First-principles data

vdW-DF-cx predicts that an isolated sheet of carbon [R-3m] (2L) has a cleavage energy of 0.5 J/m².